First-principles data

When BaAsF5 (space group Pbcm, no. 57) is calculated with r2SCAN, the elastic constant (C44) is 27.7 GPa, the elastic constant (C55) is 24.6 GPa and the elastic constant (C66) is 8.9 GPa. When Ca2PdCu2 (space group Immm, no. 71) is calculated with r2SCAN, the elastic constant (C44) is 20.0 GPa, the elastic constant (C55) is 11.1 GPa and the elastic constant (C66) is 44.7 GPa. When Cu7ZnAl4 (space group P-1, no. 2) is calculated with r2SCAN, the elastic constant (C44) is 81.7 GPa, the elastic constant (C55) is 74.5 GPa, the elastic constant (C66) is 29.8 GPa, the elastic constant (C14) is -1.1 GPa, the elastic constant (C15) is 3.9 GPa and the elastic constant (C16) is -4.0 GPa. When Sr2Pd3AgSb4 (space group P-4m2) is calculated with r2SCAN, the elastic constant (C11) is 105 GPa, the elastic constant (C12) is 52.8 GPa, the elastic constant (C13) is 66.6 GPa, the elastic constant (C33) is 113 GPa, the elastic constant (C44) is 22.3 GPa and the elastic constant (C66) is 22.4 GPa. When Mg2Cu9In (space group R-3m, no. 166) is calculated with r2SCAN, the elastic constant (C11) is 162 GPa, the elastic constant (C12) is 97.4 GPa, the elastic constant (C13) is 82.1 GPa, the elastic constant (C33) is 178 GPa, the elastic constant (C44) is 26.2 GPa and the elastic constant (C14) is 8.6 GPa. We ran r2SCAN+rVV10 on Ni3P2Se8 (space group P-3m1, no. 164) and found that its elastic constant (C11) is 37.9 GPa, its elastic constant (C12) is 13.4 GPa, its elastic constant (C13) is 18.6 GPa, its elastic constant (C33) is 21.3 GPa, its elastic constant (C44) is 16.6 GPa and its elastic constant (C14) is 2.6 GPa. We ran r2SCAN+rVV10 on C13H11ClO3 (space group P21, no. 4) and found that its elastic constant (C46) is -3.4 GPa. We ran r2SCAN+rVV10 on Ag3InTiSe4 (space group P-43m, no. 215) (remark: elastically unstable) and found that its elastic constant (C11) is 53.2 GPa, its elastic constant (C12) is 28.4 GPa and its elastic constant (C44) is -2.1 GPa. When MnZn2Ga (space group P4/mmm, no. 123) is calculated with r2SCAN, the elastic constant (C11) is 145 GPa, the elastic constant (C12) is 59.2 GPa, the elastic constant (C13) is 61.5 GPa, the elastic constant (C33) is 161 GPa, the elastic constant (C44) is 64.1 GPa and the elastic constant (C66) is 63.8 GPa. When Y3RhCu2 (space group P-3m1, no. 164) is calculated with r2SCAN, the elastic constant (C11) is 136 GPa, the elastic constant (C12) is 65.9 GPa, the elastic constant (C13) is 62.0 GPa, the elastic constant (C33) is 134 GPa, the elastic constant (C44) is 37.3 GPa and the elastic constant (C14) is -1.5 GPa. When Ba2LaCu5S6 (space group C2/m, no. 12) is calculated with r2SCAN, the elastic constant (C46) is -0.7 GPa. We ran r2SCAN+rVV10 on La4N2SeS2 (space group C2/m, no. 12) and found that its elastic constant (C46) is 1.4 GPa.